First-principles data

AsRb3S3Te [Pnma], start: r²SCAN; G₀W₀@r²SCAN; minimum direct band gap E_g (G0W0 on r2SCAN) 3.81 eV; minimum direct gap minus fundamental gap from G0W0 on top of r2SCAN 0.00 eV